r²SCAN predicts that Ca(N3)2 in Fddd (at a temperature of 300 K) has a cubic forces at classical thermal displacements percent of harmonic of 17.

r²SCAN predicts that TiNb3CN3 in P3m1 has a formation energy of -1.19 eV per atom.

r²SCAN+rVV10 gives BiTeBr/In2Se3-tet bilayer (remark: unreliable, as it has next to no gap) a binding energy of 10.31 meV/Å² and a spacing of 3.469 Å.

HSE12s predicts that Hg7S2Se3Te2 in R3m has a volume of 30.0 Å³ per atom.